Simulation summary

Formula; Symmetry; System; lab value; Functional; Remark; Result
monoclinic Sc2SiGe; Pm, No. 6; -; -; HSE06; -; volume 18 Å³ per atom
orthorhombic TiOBr; Pmmn, No. 59; -; density = 4.24 g/cm³ (orthorhombic, X-ray diffraction); r²SCAN+U+rVV10; -; "energy above the hull (EAH) 0.0 meV per atom; theoretical density 4.22 g cm⁻³"
K8BaTe6; I-42m; -; -; r²SCAN+rVV10; -; "bare plasma frequency ωpl 2.22 eV; √⟨v_F²⟩ 4.30 ×10⁵ m/s; λ × ρ0 109 ×10⁻¹⁶ Ω m²; smallest intraband plasma frequency 0.41 eV; largest principal plasma frequency 3.79 eV; ρλ product along the best axis 50.5 ×10⁻¹⁶ Ω m²"
Sr2Pd2Ga; C2/c; -; -; r2SCAN; -; (ρλ)_max (worst transport axis) 65.2 ×10⁻¹⁶ Ω m²
Ba2Pd6ZnBi; C2/m; -; -; r2SCAN; -; DOS at EF with SOC 0.43 per eV per atom
monoclinic Ta3SBr7; Cm, No. 8; holes; -; r²SCAN + SOC; "The undoped crystal's own electrons and holes change the coefficient by 10 μV/K or more up to 10¹⁸ per cm³ at 600 K and up to 10¹⁹ at 900 K, and the second set's often at heavier doping and lower temperature too. Those values, of which some even have their sign reversed, hang on the gap, and on giving electrons and holes the same relaxation time. r2SCAN usually makes a gap too narrow. HSE06 gives these bands a gap of 1.58 eV; The holes are so heavy that they may hop rather than move in bands, which the calculation assumes"; "thermopower at 600 K for a doping level of 1e+18 cm⁻³ 746 μV K⁻¹; thermopower at 600 K for a doping level of 1e+19 cm⁻³ 583 μV K⁻¹; thermopower at 600 K for a doping level of 1e+20 cm⁻³ 384 μV K⁻¹; thermopower at 600 K for a doping level of 1e+21 cm⁻³ 181 μV K⁻¹"
triclinic C4H6O6; P-1, No. 2; -; -; r²SCAN+rVV10; -; "m*h (19° off [10−1]) 2.5 m0; m*h (23° off [110]) 13 m0; m*h (16° off [1−11]) 22 m0"
trigonal AgPbIrH6; P3m1, No. 156; -; -; HSE06+BSE; -; RI at 589 nm (incl. excitons) 2.943